crystal; symmetry; theory; result
Cs2Pd3Si3; C2, monoclinic; r2SCAN+rVV10; "cell volume 410.9 Å³; number of atoms in the cell 16"
Y3Zr3Sb2As4; P-1, triclinic; HSE12; "cell volume V 281.9 Å³; number of atoms in the cell 12"
Zn3CdTe4; P-43m; PET-OMAD-S (machine-learned potential); "unit cell volume (8 atoms) 236.0 Å³; volume per atom 29.50 Å³"
Ca3AuSn3Ge2; P-62m, hexagonal; PET-OMAD-S (machine-learned potential); "cell volume V 214.9 Å³; number of atoms in the cell 9"
HfZr2O6; Immm, orthorhombic; PET-OMAD-S (machine-learned potential); "unit cell volume 193.1 Å³; number of atoms in the cell 18; volume per atom 10.73 Å³"
Mg4NiO5; Ama2, orthorhombic; r2SCAN+U; unit cell volume (Z = 16) 1509 Å³
Tl2UCl5; Pnma; r2SCAN+rVV10; cell volume V (Z = 4) 894.1 Å³
Ba2Mn2ZnAs2O2; I4/mmm, tetragonal; r²SCAN; cell volume (Z = 2) 351.5 Å³
MnHg3; P4/mmm; GGA-PBE; "conventional cell volume 85.62 Å³; number of formula units Z 1"
Ti2TaV3C4; P-3m1; r²SCAN; unit cell volume (Z = 1) 116.3 Å³
CoPtAsI; P3m1, trigonal; GGA-PBEsol; conventional cell volume (Z = 1) 73.66 Å³
InGaS2; Pmn2_1, orthorhombic; r²SCAN; "unit cell volume 185.9 Å³; number of formula units Z 2; volume per atom 23.24 Å³"
NaPd2PtSi2; Imm2, orthorhombic; r²SCAN; "unit cell volume 392.2 Å³; number of atoms in the cell 24"
Cu7InCr8O32; P-1, triclinic; r2SCANh; "volume of the unit cell (48 atoms) 588.5 Å³; volume per atom 12.26 Å³"
Cs3Hg6Bi; R3m, rhombohedral; r2SCAN+rVV10; unit cell volume (hexagonal axes, Z = 3) 1115 Å³
Dy2MgSiO6; P21/c; r²SCAN; "unit cell volume 205.8 Å³; number of atoms in the cell 20"
ZrVS4; P-6m2, hexagonal; vdW-DF; "volume of the unit cell 131.9 Å³; number of atoms in the cell 6"
Cu4MgO3; Pm, monoclinic; r²SCAN; "volume of the conventional unit cell 681.0 Å³; number of atoms in the cell 64"
ScFeGa5; P4/mmm, tetragonal; PET-OMat-S (machine-learned potential); "conventional cell volume 114.7 Å³; number of formula units Z 1"
CsCl2; C2/m, monoclinic; r²SCAN; unit cell volume (12 atoms) 473.6 Å³
SrBa2NSb; P4/mmm; vdW-DF2; "conventional cell volume 170.0 Å³; number of atoms in the cell 5"
Ga4Se3S; P3m1, trigonal; r2SCAN+D4; unit cell volume (8 atoms) 191.6 Å³
Ba3Ga2WO9; P-3m1, trigonal; GGA-PBEsol; "unit cell volume 191.1 Å³; number of atoms in the cell 15"
Ta3Ru; Pm-3n; AM05; "volume of the unit cell 132.6 Å³; number of formula units Z 2; volume per atom 16.58 Å³"